We ran r2SCAN+D3(BJ) on B4NP2As [Pmm2, orthorhombic] (at 2 GPa) and found that its distance from phosphorus to the furthest atom in its first coordination sphere is 2.008 Å and its (V − V0)/V0 is -6.317 %.